Computed values

According to r2SCAN+rVV10, rhombohedral Sb (0001) deposited on rhombohedral NaScO2 (10-14) has a shortest interatomic distance across the interface of 3.30 angstrom and an interfacial dipole shift of 0.44 eV.
According to LDA, a sheet of SnZnS2 (bilayer, 180° twist, S above a hollow site) has a D(E) averaged from about 0.2 eV below to about 0.2 eV above E_F of 0.293 states/eV per atom.
At the r2SCAN+U+rVV10 level, tetragonal CdIn2CrCl6 (#87) shows a magnetization M of 0.40 Bohr magnetons per atom.
According to PET-OMat-S (machine-learned potential), tetragonal ordered In0.5Ga0.5N (#115) (biaxially strained by -1% in the (100) plane) has a mean atomic volume of 13.6 Å³/atom.